{"compound": "Sc8Gd7BaHO15", "space_group": "Cm", "method": "r2SCAN", "remark": "the magnetic order is undecided", "magnetic moment [Bohr magnetons per atom]": 0.22}